Calculated properties

| Compound | Symmetry | Method | Result |
|---|---|---|---|
| Ti4MnCo | Cmmm, no. 65 | PBEsol | unit-cell volume 165.5 Å³; number of formula units Z 2; volume per atom 13.79 Å³ |
| BeZnSe2 | R-3m | HISS | unit cell volume (hexagonal axes) 199.6 Å³; number of formula units Z 3; volume per atom 16.64 Å³ |